Calculated properties

1. Pb1 Sb2 Te4 [No. 119]: PBE volume of the unit cell 503.4 Å³, number of formula units Z 2, volume per atom 35.96 Å³
2. TiSnO4 [Cmmm]: PBE conventional cell volume (Z = 2) 139.1 Å³, volume per atom 11.60 Å³
3. Hf2 O6 Pb1 Sr1 [No. 25]: MACE-MPA-0 (machine-learned potential) cell volume V (10 atoms) 144.3 Å³, volume per atom 14.43 Å³
4. Fe3 Mo1 [No. 225]: r2SCAN unit cell volume 201.4 Å³, number of atoms in the cell 16
5. Ge2 Mo1 O6 [No. 12]: r2SCAN+rVV10 unit cell volume (Z = 4) 355.0 Å³
6. S1 Se1 Sn2 [No. 26]: LDA volume of the unit cell (8 atoms) 191.8 Å³
7. Ge2 La1 Ni1 [No. 166]: r2SCAN unit cell volume (hexagonal axes) 234.0 Å³, number of formula units Z 3
8. Cd2 Mg2 S3 Se1 [No. 25]: WC unit cell volume 195.0 Å³, number of formula units Z 1, volume per atom 24.37 Å³
9. TaP [P-6m2]: RPBE cell volume V (2 atoms) 32.28 Å³, volume per atom 16.14 Å³
10. Ac2 Br1 I1 O8 Y4 [No. 139]: PBEsol cell volume 604.0 Å³, number of atoms in the cell 32
11. Ag16 B1 Ca7 Se16 [No. 8]: HSEsol unit cell volume (Z = 2) 1794 Å³
12. antimony(III) bromide [No. 173]: revTPSS cell volume (8 atoms) 329.6 Å³
13. Mo3Sb [Pm-3n]: PBEsol unit-cell volume 129.6 Å³, number of formula units Z 2
14. h-lutetium manganite [No. 185]: AM05 unit cell volume 351.6 Å³, number of formula units Z 6
15. CsHSO4 [P21/c]: r2SCAN volume of the conventional unit cell 466.2 Å³, number of atoms in the cell 28, volume per atom 16.65 Å³
16. MgSnSe2 [P-6m2]: PET-MAD-S 1.6 (machine-learned potential) conventional cell volume 117.0 Å³, number of atoms in the cell 4, volume per atom 29.25 Å³